Computed values

Formula & Symmetry & Case & Method & Result \\
\hline
orthorhombic Y$_{3}$Pt & Pnma, no. 62 & (001) surface, Pt-terminated, with Y beneath & DFT (r2SCAN) & tensile surface stress τ averaged over in-plane directions -0.4 N/m \\
cubic KSrRhH$_{6}$ & F$\bar{4}$3m, no. 216 & (110)-plane biaxial strain: +3% & DFT (r2SCAN) & V/N 13.4 Å³ per atom \\
rhombohedral Y$_{2}$PbAt$_{2}$ & R$\bar{3}$m, no. 166 & - & r2SCAN+rVV10 shifted to the HSE06 gap & calculated absorption threshold measured from the band-gap energy 0.59 eV; photon energy at which the direct absorption coefficient reaches 10 μm⁻¹ 1.04 eV; coefficient of direct absorption for 589 nm light 21 per μm; ideal solar cell efficiency for a 0.5 μm thick absorber with direct absorption only 7.6 % \\
Ba3Ti2O6 & I4/mmm & - & DFT (r2SCAN) & G-modulus 59 GPa; tensile modulus 150 GPa \\